Computed values

1. PuOCl₂ [Immm]: r2SCAN+rVV10 magnetic moment per formula unit 4.0 μB
2. Bi₂CaTeSe₃ [Pm]: r²SCAN total spin moment 0.00 μB/formula unit
3. TiNiAs [Pnma]: GGA-PBE magnetic moment 0.00 μB per formula unit
4. Ti3AlB4 [Pmmm]: r2SCAN+rVV10 magnetic moment 0.00 μB/formula unit
5. LiCu3TiSe4 [P-43m]: r2SCAN+rVV10 net magnetic moment 0.00 μB per formula unit
6. ZrMnPd6 [P4/mmm]: r²SCAN (remark: other calculations of this phase find no net moment) total magnetic moment per formula unit 4.53 μB
7. InVTiC [P3̄m1]: r²SCAN net magnetic moment 0.00 μB/formula unit
8. TlInGeTe4 [I-4]: r2SCAN+rVV10 magnetic moment 0.00 μB/formula unit
9. MnOF₂ [P4/mmm]: GGA-PBEsol (remark: another spin order may be lower) total spin moment 2.98 μB per formula unit
10. Ga₂GeS [I4̄2d]: r²SCAN magnetic moment 0.00 μB per formula unit
11. ZnAs2Cl2 [P-3m1]: rev-vdW-DF2 total spin moment 0.00 μB/formula unit
12. IrMn3Ag2 [Pm]: optB88-vdW (remark: another spin order may be lower) magnetic moment 3.38 μB per formula unit